PBEsol gives CaLiGe in No. 194 a unit cell volume (6 atoms) of 125.8 Å³.

r2SCAN predicts that MgGa2Ge2O8 in P21 has a unit cell volume (26 atoms) of 327.9 Å³.